First-principles data

formula  symmetry  functional  result
trigonal Ga2MnNb3C2  P3m1  r2SCAN meta-GGA  energy above hull 72 meV/atom; cohesive energy 5.90 eV/atom; states at Fermi level 0.36 per eV per atom; unenhanced Sommerfeld coefficient 6.80 mJ/(mol K²); density 7.43 g/cm³
Ag2GaTeSe4  P1  r²SCAN+rVV10  energy above hull 112 meV/atom; cohesive energy 3.01 eV/atom; states at Fermi level 0.39 per eV per atom; unenhanced Sommerfeld coefficient 7.36 mJ/(mol K²); density 5.89 g/cm³; formation energy with spin-orbit coupling -0.177 eV/atom
orthorhombic Au4Sr3Ba3  Amm2  r2SCAN meta-GGA  energy above hull 21 meV/atom; cohesive energy 3.18 eV/atom; states at Fermi level 0.70 per eV per atom; unenhanced Sommerfeld coefficient 16.6 mJ/(mol K²); density 6.94 g/cm³; formation energy with spin-orbit coupling -0.656 eV/atom
monoclinic Zn2Au2Sc  P2_1/m  r2SCAN meta-GGA  energy above hull 48 meV/atom; cohesive energy 3.26 eV/atom; states at Fermi level 0.31 per eV per atom; unenhanced Sommerfeld coefficient 3.65 mJ/(mol K²); density 11.31 g/cm³; formation energy with spin-orbit coupling -0.519 eV/atom